Calculated properties

compound; symmetry; theory; remark; result
tetragonal SrIBr; P4/nmm, no. 129; PBE0; -; volume of the unit cell (6 atoms) 211.3 Å³
PtNiGe3; P3m1; SevenNet-0 (machine-learned potential); -; "volume of the conventional unit cell 82.20 Å³; number of atoms in the cell 5"
monoclinic ZnWSe4; P2/c, no. 13; PET-OMAD-S (machine-learned potential); -; "volume of the unit cell 262.1 Å³; number of atoms in the cell 12"
hexagonal ScPd2Zn3; P6/mmm, no. 191; r²SCAN; -; unit cell volume (6 atoms) 96.00 Å³
trigonal Y6Al2SiS14; P3, no. 143; r²SCAN; -; volume of the unit cell (Z = 1) 482.5 Å³
rhombohedral Hg7Se6Te; R3m, no. 160; BEEF-vdW; -; unit cell volume (hexagonal axes, Z = 3) 1379 Å³
double perovskite LiLa2NbO6; -; HSE; -; unit cell volume (20 atoms) 257.8 Å³
trigonal Ti3B4F2; P-3m1, no. 164; r²SCAN; -; "cell volume V 88.65 Å³; number of formula units Z 1; volume per atom 9.850 Å³"
InSiAs; Imm2; r2SCAN+rVV10; -; "unit cell volume 301.2 Å³; number of formula units Z 4; volume per atom 25.10 Å³"
Cu5SeS4; P-1; r2SCAN+rVV10; -; volume of the conventional unit cell (40 atoms) 686.8 Å³
tetragonal Al2AsSb; P4/mmm, no. 123; DFT-LDA; -; conventional cell volume (4 atoms) 81.34 Å³
monoclinic SrPbCdO2ICl; Cm, no. 8; MACE-MPA-0 (machine-learned potential); -; "unit cell volume (14 atoms) 358.7 Å³; volume per atom 25.62 Å³"
MgAgAs-type ErPdSb; -; optB88-vdW; -; "cell volume (12 atoms) 281.0 Å³; volume per atom 23.42 Å³"
trigonal Pt2InSe3; P-3m1, no. 164; r²SCAN; -; "unit cell volume 260.3 Å³; number of atoms in the cell 12"
rhombohedral CaAu4In2Sn; R-3m, no. 166; GGA-PBEsol; -; "unit cell volume (hexagonal axes) 500.1 Å³; number of formula units Z 3"
tetragonal PtCoAl4; I422, no. 97; EAM (force field); doubtful: it relaxed to a cell whose proportions differ from the given one's by over 8%; unit cell volume (12 atoms) 194.4 Å³
tetragonal ThAgSn2; I4/mmm, no. 139; r²SCAN; -; "volume of the unit cell 407.4 Å³; number of formula units Z 4"
monoclinic Sr4SeSBr4; C2/m, no. 12; vdW-DF3-opt2; -; "unit cell volume 658.9 Å³; number of formula units Z 2"
rhombohedral Ge3Sn6C; R3m, no. 160; PET-OMAD-S (machine-learned potential); -; conventional cell volume (hexagonal axes, Z = 3) 808.7 Å³
Ag2Hg2Sc2TeS5; P1; r²SCAN; -; "cell volume 313.0 Å³; number of atoms in the cell 12"
cubic AlCr3N4; Pm-3m, no. 221; r²SCAN; -; volume of the conventional unit cell (8 atoms) 70.40 Å³
AgPO3; R3m; GGA-PBEsol; -; "cell volume V (hexagonal axes) 205.4 Å³; number of atoms in the cell 15"
SnPtS4; C2/m; PET-OMat-S+D3(BJ) (machine-learned potential); -; unit cell volume (24 atoms) 497.9 Å³
CeIr2Ga2; I4/mmm; GGA-PBEsol; -; "unit cell volume 177.0 Å³; number of atoms in the cell 10"